DFT results

[GW (G0W0@r2SCAN)] PtSe2Br2 (space group C2/m), sheet, 1 layer: computed E_gap = 1.97 eV
[HSE06] SrCa₃O₄ (space group Cmmm, orthorhombic): computed E_gap = 5.06 eV
[HSE12] MnReIr₁₀ (space group C2/m, monoclinic): computed E_gap = 0.00 eV
[HSE06] Cs2K2MgIn2As4 (space group Pccm): computed E_gap = 1.47 eV